Computed values

- telluronevskite (Bi3TeSe2): r2SCAN+rVV10 energy above hull 34 meV/atom, cohesive energy 2.88 eV/atom, states at Fermi level 0.03 per eV per atom, unenhanced Sommerfeld coefficient 0.36 mJ/(mol K²), density 8.00 g/cm³, formation energy with spin-orbit coupling -0.225 eV/atom
- YTa2Ru3 (P4/mmm): r2SCAN meta-GGA energy above hull 0.0 meV/atom, cohesive energy 6.94 eV/atom, states at Fermi level 0.30 per eV per atom, unenhanced Sommerfeld coefficient 4.20 mJ/(mol K²), density 12.1 g/cm³, formation energy with spin-orbit coupling -0.462 eV/atom
- YCo3Ga2 (P-62m, hexagonal): r2SCAN meta-GGA energy above hull 55 meV/atom, cohesive energy 4.33 eV/atom, states at Fermi level 0.57 per eV per atom, unenhanced Sommerfeld coefficient 7.98 mJ/(mol K²), density 7.46 g/cm³
- RbUTiTe5 (Pmma): r2SCAN+rVV10 energy above hull 0.0 meV/atom, cohesive energy 4.02 eV/atom, states at Fermi level 0.30 per eV per atom, unenhanced Sommerfeld coefficient 5.68 mJ/(mol K²), density 6.40 g/cm³, formation energy with spin-orbit coupling -0.987 eV/atom
- SrScPt2 (R-3m, rhombohedral): r2SCAN meta-GGA energy above hull 106 meV/atom, cohesive energy 5.30 eV/atom, states at Fermi level 0.49 per eV per atom, unenhanced Sommerfeld coefficient 4.56 mJ/(mol K²), density 9.15 g/cm³, formation energy with spin-orbit coupling -0.956 eV/atom
- VFe2Pt3 (P4/mmm, tetragonal): r2SCAN meta-GGA energy above hull 45 meV/atom, cohesive energy 5.61 eV/atom, states at Fermi level 0.49 per eV per atom, unenhanced Sommerfeld coefficient 6.90 mJ/(mol K²), density 14.87 g/cm³, formation energy with spin-orbit coupling -0.427 eV/atom
- Y2FeCoGe2C (Cm): r2SCAN meta-GGA energy above hull 16 meV/atom, cohesive energy 5.32 eV/atom, states at Fermi level 0.40 per eV per atom, unenhanced Sommerfeld coefficient 6.65 mJ/(mol K²), density 6.56 g/cm³
- Zr2Nb4Ga3C3 (C2/c, monoclinic): r2SCAN meta-GGA energy above hull 0.0 meV/atom, cohesive energy 6.42 eV/atom, states at Fermi level 0.31 per eV per atom, unenhanced Sommerfeld coefficient 8.8 mJ/(mol K²), density 7.32 g/cm³
- NiRu4Ga5 (P4/mmm): r2SCAN meta-GGA energy above hull 29 meV/atom, cohesive energy 4.75 eV/atom, states at Fermi level 0.72 per eV per atom, unenhanced Sommerfeld coefficient 16.9 mJ/(mol K²), density 10.21 g/cm³
- NbNiSn (P63/mmc): r2SCAN meta-GGA energy above hull 122 meV/atom, cohesive energy 4.95 eV/atom, states at Fermi level 0.68 per eV per atom, unenhanced Sommerfeld coefficient 4.83 mJ/(mol K²), density 9.18 g/cm³, formation energy with spin-orbit coupling -0.166 eV/atom
- V4WMo3 (Pmmm): r2SCAN meta-GGA energy above hull 3 meV/atom, cohesive energy 5.56 eV/atom, states at Fermi level 0.65 per eV per atom, unenhanced Sommerfeld coefficient 12.32 mJ/(mol K²), density 9.79 g/cm³, formation energy with spin-orbit coupling -0.115 eV/atom
- Sc2Cr3Si4 (P4_12_12, tetragonal): r2SCAN meta-GGA energy above hull 0.0 meV/atom, cohesive energy 4.66 eV/atom, states at Fermi level 0.20 per eV per atom, unenhanced Sommerfeld coefficient 4.14 mJ/(mol K²), density 4.56 g/cm³
- Zr12AuAl3 (P4/mmm, tetragonal): r2SCAN meta-GGA energy above hull 22 meV/atom, cohesive energy 5.46 eV/atom, states at Fermi level 0.83 per eV per atom, unenhanced Sommerfeld coefficient 31.4 mJ/(mol K²), density 6.81 g/cm³, formation energy with spin-orbit coupling -0.310 eV/atom
- Mg4Cu3Au (P4/mmm): r2SCAN meta-GGA energy above hull 72 meV/atom, cohesive energy 2.95 eV/atom, states at Fermi level 0.28 per eV per atom, unenhanced Sommerfeld coefficient 5.20 mJ/(mol K²), density 6.38 g/cm³, formation energy with spin-orbit coupling -0.208 eV/atom
- La2Pt4AuAs3 (P-4m2, tetragonal): r2SCAN meta-GGA energy above hull 123 meV/atom, cohesive energy 5.17 eV/atom, states at Fermi level 0.50 per eV per atom, unenhanced Sommerfeld coefficient 11.7 mJ/(mol K²), density 12.19 g/cm³, formation energy with spin-orbit coupling -0.890 eV/atom
- LaPd4Au (Cmmm, orthorhombic): r2SCAN meta-GGA energy above hull 0.0 meV/atom, cohesive energy 4.60 eV/atom, states at Fermi level 0.47 per eV per atom, unenhanced Sommerfeld coefficient 6.60 mJ/(mol K²), density 11.13 g/cm³, formation energy with spin-orbit coupling -0.649 eV/atom
- Ti3Ir2Si3 (Cmcm, orthorhombic): r2SCAN meta-GGA energy above hull 82 meV/atom, cohesive energy 6.21 eV/atom, states at Fermi level 0.60 per eV per atom, unenhanced Sommerfeld coefficient 11.36 mJ/(mol K²), density 8.58 g/cm³, formation energy with spin-orbit coupling -0.914 eV/atom
- Na3SrNp2S6 (C2/m, monoclinic): r2SCAN meta-GGA energy above hull 18 meV/atom, cohesive energy 4.53 eV/atom, states at Fermi level 0.19 per eV per atom, unenhanced Sommerfeld coefficient 5.4 mJ/(mol K²), density 4.69 g/cm³, formation energy with spin-orbit coupling -1.892 eV/atom
- NbW3Mo2 (Imma, orthorhombic): r2SCAN meta-GGA energy above hull 9 meV/atom, cohesive energy 7.00 eV/atom, states at Fermi level 0.40 per eV per atom, unenhanced Sommerfeld coefficient 5.58 mJ/(mol K²), density 14.37 g/cm³, formation energy with spin-orbit coupling -0.056 eV/atom
- ScNiRhPt (Pmmm, orthorhombic): r2SCAN meta-GGA energy above hull 4 meV/atom, cohesive energy 5.71 eV/atom, states at Fermi level 0.64 per eV per atom, unenhanced Sommerfeld coefficient 6.08 mJ/(mol K²), density 11.53 g/cm³, formation energy with spin-orbit coupling -0.754 eV/atom
- Lu5NiPb3 (P6_3/mcm, hexagonal): r2SCAN meta-GGA energy above hull 12 meV/atom, cohesive energy 4.42 eV/atom, states at Fermi level 0.65 per eV per atom, unenhanced Sommerfeld coefficient 13.86 mJ/(mol K²), density 11.48 g/cm³, formation energy with spin-orbit coupling -0.572 eV/atom
- Zr4Co3Zn (Pmm2): r2SCAN meta-GGA energy above hull 90 meV/atom, cohesive energy 5.03 eV/atom, states at Fermi level 0.61 per eV per atom, unenhanced Sommerfeld coefficient 11.52 mJ/(mol K²), density 7.41 g/cm³
- Ba2Ga3Al (Fmmm): r2SCAN meta-GGA energy above hull 13 meV/atom, cohesive energy 3.20 eV/atom, states at Fermi level 0.59 per eV per atom, unenhanced Sommerfeld coefficient 8.34 mJ/(mol K²), density 4.80 g/cm³
- Zr6FeBi2 (P-62m, hexagonal): r2SCAN meta-GGA energy above hull 0.0 meV/atom, cohesive energy 5.16 eV/atom, states at Fermi level 0.63 per eV per atom, unenhanced Sommerfeld coefficient 13.23 mJ/(mol K²), density 8.44 g/cm³, formation energy with spin-orbit coupling -0.315 eV/atom